D022 VAl3 (space group I4/mmm) by BLYP => μ_spin(V) 0.00 μ_B